| Formula | Symmetry | Functional | Result |
|---|---|---|---|
| Pd3Co3FeMn | C2/m | r2SCAN | volume of the unit cell 212.1 Å³; number of atoms in the cell 16 |
| SnSiSe4 | P-3m1 | PBE+D3(BJ) | unit-cell volume 278.7 Å³; number of formula units Z 2 |
| Sn2Zn3O5 | Imm2 | SevenNet-l3i5 (machine-learned potential) | unit cell volume (20 atoms) 300.7 Å³ |
| Pb7AgI16 | C2/m | rev-vdW-DF2 | volume of the unit cell 1983 Å³; number of atoms in the cell 48; volume per atom 41.32 Å³ |
| Sc4InN5 | I4/m | PET-MAD-S 1.6 (machine-learned potential) | unit cell volume (20 atoms) 231.5 Å³; volume per atom 11.58 Å³ |
| NiAs-type nickel antimonide | - | r2SCAN | volume of the conventional unit cell 68.48 Å³; number of atoms in the cell 4 |
| magnesium oxide | F-43m | LDA | conventional cell volume (8 atoms) 92.41 Å³ |
| ReO3-type scandium fluoride | - | revTPSS | cell volume V 66.56 Å³; number of atoms in the cell 4; volume per atom 16.64 Å³ |
| Y3Ga4AlN8 | C222 | SevenNet-l3i5+D3(BJ) (machine-learned potential) | volume of the conventional unit cell (Z = 2) 367.9 Å³ |
| CdSr2B2O6 | C2/m | SCAN+rVV10 | unit cell volume 269.5 Å³; number of formula units Z 2 |
| MoVS2Te2 | P3m1 | PBE+D3(BJ) | unit cell volume (6 atoms) 122.4 Å³ |
| K4Se3S3 | P1 | PBEsol | unit cell volume 281.5 Å³; number of formula units Z 1 |
| Al5CuAg4 | P-6m2 | LDA | conventional cell volume (Z = 1) 152.2 Å³; volume per atom 15.22 Å³ |
| In3Co | P42/mnm | r2SCAN+rVV10 | unit cell volume (16 atoms) 322.9 Å³ |
| AlGa2YN4 | Pm | rMS-RPBEl | volume of the conventional unit cell 103.0 Å³; number of formula units Z 1 |
| tin sesquioxide | R-3 | HSEsol | cell volume (hexagonal axes, Z = 6) 516.0 Å³ |